Task: estimate the r2SCAN+SOC result for neutral V_{Ta} (site 2 of 2) in tetragonal Ta-Nb compound Ta3Nb5 (#123) (32-atom cell).
Answer: average DOS within approximately ±0.4 eV of the Fermi level 1.317 states/eV per atom

Q: What does HSE06 hybrid DFT give for zinc blende MgSe (#216) (remark: without LO-TO splitting)?
A: The top zone-centre optical mode is 272 cm^-1.

Q: What does DFT (PBEsol) give for a (010) film of Hf3Pt2PdZnIn2 (about 13 Å thick ({10-10} on the underlying hexagonal axes))?
A: The average DOS within approximately ±0.2 eV of the Fermi level is 0.696 states/eV per atom.

Q: What does HSE06 hybrid DFT give for monoclinic K2Ce2US6 (potassium cerium uranium sulfide) (#12)?
A: The theoretical E_gap is 2.85 eV.

Task: estimate the DFT (PBEsol) result for cubic RuH3 (ruthenium hydride) (#221) (on the lattice of FeH3).
Answer: K_0 583 GPa

Task: estimate the r2SCAN with HSE06 band edges result for Si_{Ga} in tetragonal Ga3AgAs2Se2 (#115) (site 1d at 0 0 0.5).
Answer: donor level (0/+1) above E_v 0.93 eV and donor level (0/+1) below E_c 0.01 eV

Q: What does r2SCAN meta-GGA give for cubic Sc4As3 (scandium arsenide) (#220)?
A: The zz component of the Sc electric-field-gradient tensor in its principal axis system is 0.12 ×10²¹ V/m², the η_Q(Sc) is 0.00, the magnitude of the Sc quadrupole coupling constant is 0.627 MHz, the highest pure quadrupole resonance frequency of scandium is 0.134 MHz, the zz component of the As electric-field-gradient tensor in its principal axis system is 6.41 ×10²¹ V/m² and the η_Q(As) is 0.00.

Task: estimate the MACE-MPA-0 (machine-learned potential) result for monoclinic SnZnNa2SeTe3 (#8).
Answer: min. optical phonon freq. at Γ (imag. as negative) 36.72 cm^-1

Task: estimate the r2SCAN meta-GGA result for BaSi2O2N2 (Cmc21).
Answer: Fröhlich coupling constant α for electrons 4.03, polaron binding energy for electrons 179 meV, Fröhlich polaron coupling constant for holes 6.67 and averaged LO-phonon energy E_LO 41 meV

Task: estimate the BLYP+D3 result for the (10-10) surface of NaLi2LaP2 (P-3m1) (11.1 Å film).
Answer: surface electron affinity 2.62 eV

Task: estimate the MGGAC result for orthorhombic YOCl (#59).
Answer: average electron effective mass 0.98 m0

Task: estimate the r2SCAN meta-GGA result for monoclinic Ca6K2Si4O15 (#13).
Answer: hole effective mass m_h* at 2° from [100] 6.0 m0, hole mass along the b-axis 8.3 m0 and hole effective mass at 2 degrees from the direction perpendicular to the ab plane 11 m0

Task: estimate the r2SCAN meta-GGA result for tetragonal Y-Sn compound Y3Sn2 (#127).
Answer: g(E_F) 0.78 per eV per atom

Q: What does spin-polarised G0W0@HSE06 (with PBEsol+U's spin-orbit coupling added) give for orthorhombic Li3FeO3 (lithium iron oxide) (#62)?
A: The conduction band edge spin splitting (HSE06+G0W0 with SOC) is 0.00 eV, the fundamental gap from one-shot GW on top of HSE06 including spin–orbit effects is 5.65 eV and the E(lowest empty d) − E_CBM (G₀W₀/HSE06 + SOC) is 0.00 eV.

Q: What does MACE-MPA-0 (machine-learned potential) give for tetragonal W-Pd-Ag compound WPd2Ag (#123) (+1.5% biaxial strain in the (001) plane, other dimensions held)?
A: The min. optical phonon freq. at Γ (imag. as negative) is 73.59 cm^-1.

Task: estimate the r2SCAN+rVV10 and r2SCAN result for orthorhombic C4H4Li2O6 (#20).
Answer: strongest infrared line wavenumber 3165 cm^-1, maximum IR mode intensity 4490 km/mol, total infrared intensity 10314 km/mol and highest polar longitudinal optical phonon frequency 3262 cm^-1

Q: What does r2SCAN meta-GGA give for LaHf2Zn9 (R-3m)?
A: The net magnetic moment μ is 0.15 Bohr magnetons per atom.

Task: estimate the r2SCAN+rVV10 result for Fd-3m ZrW2(111) on Pm-3m Fe4N(111).
Answer: interface separation energy 5.11 J/m², d_min (film–substrate) 2.06 Å and interfacial contact potential -0.56 eV

Q: What does DFT (PBEsol) give for cubic V-Mo compound VMo (#227)?
A: The average DOS within approximately ±0.2 eV of the Fermi level is 0.792 states/eV per atom, the avg. Fermi velocity v_F is 5.605 10⁵ m/s, the directionally averaged bare plasma frequency is 7.388 eV and the orientationally averaged ρλ figure of merit is 6.312 10⁻¹⁶ Ω m².

Q: What does r2SCAN meta-GGA give for La2Au2SnGe (P3m1)?
A: The g(E_F) is 0.16 per eV per atom.

Task: estimate the r2SCAN meta-GGA result for tetragonal Ni9ZnSi2 (nickel zinc silicide) (#123).
Answer: Ni 3d partial density of states at the Fermi level per eV per Ni atom 0.69, Zn 3d partial density of states at the Fermi level per eV per Zn atom 0.015 and Si 3p partial density of states at the Fermi level per eV per Si atom 0.14

Q: What does r2SCAN meta-GGA give for tetragonal BaLa2FeS5 (barium lanthanum iron sulfide) (#140)?
A: The distance to the convex hull is 1 meV atom⁻¹, the E_coh is 5.35 eV per atom and the D_calc is 4.83 g/cc.

Q: What does r2SCAN+rVV10 with HSE06 band edges give for FeAs2(010) on top of LaYO3(110), lattice match 2?
A: The VBO (FeAs2 relative to LaYO3) is 2.83 eV and the CBO (FeAs2 relative to LaYO3) is -2.20 eV.

Task: estimate the r2SCAN+SOC result for hexagonal Sc5Ge3 (scandium germanide) (#193) (+1.5% biaxial strain in the (0001) plane) (remark: doubtful: the average over energy may be far from the value at the Fermi level itself, and can even change the other way).
Answer: average DOS within approximately ±0.4 eV of the Fermi level 0.611 states/eV per atom